Q: What does DFT (r2SCAN) give for CaNi$_{2}$Sn$_{3}$ in C2/m?
A: The N(E$_{F}$) with SOC is 0.41 per eV per atom.

Task: estimate the DFT (r2SCAN) result for barium disulfate in P$\bar{1}$.
Answer: ω$_{LO}$,max 1348 1/cm

Task: estimate the hybrid DFT (HSE06) result for the Mg vacancy (VMg) in Mg$_{2}$Ge$_{3}$O$_{8}$ in C2/m.
Answer: trap level E$_{t}$ − E$_{v}$ (1-/2-) 1.83 eV and trap depth E$_{c}$ − E$_{t}$ (1-/2-) 3.48 eV

Q: What does DFT (r2SCAN) give for the neutral Ta vacancy (VTa) in L12 TaCo$_{3}$ (tantalum-rich environment)?
A: The energy of formation with atoms fixed at their unrelaxed positions is 3.64 eV.

Q: What does DFT (r2SCAN) give for Pd$_{7}$S$_{4}$ in P2$_{1}$2$_{1}$2?
A: The average QTAIM atomic volume of Pd is 15.8 Å^3 and the average QTAIM atomic volume of S is 16.6 Å^3.

Task: estimate the r2SCAN+rVV10 result for cubic ZnTe(110) on top of rhombohedral RbLuSe$_{2}$(10$\bar{1}$4).
Answer: work of separation 0.38 J m⁻², shortest interfacial contact distance 2.49 Å and dipole potential step across the interface 0.97 eV

Task: estimate the r2SCAN+rVV10 with HSE06 band edges result for the hexagonal TiB$_{2}$(10$\bar{1}$1)/cubic GaSb(110) interface (remark: this method failed a lab check: a barrier's change between two metals on one substrate).
Answer: n-type Schottky barrier 0.34 eV and p-type Schottky barrier 0.28 eV

Q: What does r2SCAN+DMFT at 600 K with a fixed double counting, paramagnetic give for Zr$_{2}$Ti$_{2}$C$_{3}$ in C2/m?
A: The theoretical paramagnetic-phase band gap from dynamical mean-field theory is 0.0 eV, the DMFT mass enhancement is 1.08, the DMFT electronic specific heat coefficient per formula unit is 6.6 mJ/(mol K²), the largest equal-time local moment ⟨m_z²⟩^(1/2) from dynamical mean-field theory (DMFT) is 1.50 μB and the maximum single-axis long-lived local moment of the paramagnetic phase from DMFT is 0.08 μB.

Q: What does DFT (r2SCAN) give for Sc$_{6}$CoCu in I4/mmm?
A: The logarithmic volume derivative of the magnetic moment is 0.58 and the incompressibility K is 67.6 GPa.

Q: What does DFT (r2SCAN) give for Cs3(NH3)4F3 in I-43d?
A: The average QTAIM atomic volume of Cs is 35.6 Å^3, the average QTAIM atomic volume of N is 19.9 Å^3, the average QTAIM atomic volume of H is 2.9 Å^3 and the average QTAIM atomic volume of F is 16.2 Å^3.

Q: What does hybrid DFT (HSE06) give for RbCeCu$_{2}$P$_{2}$ in P$\bar{3}$m1?
A: The theoretical E$_{g}$ is 0.00 eV.

Q: What does PET-MAD-S 1.6 (machine-learned potential) give for W$_{3}$VCN in Imm2 (-1.5% (010) biaxial strain)?
A: The cell volume per atom is 11.6 Å^3/atom.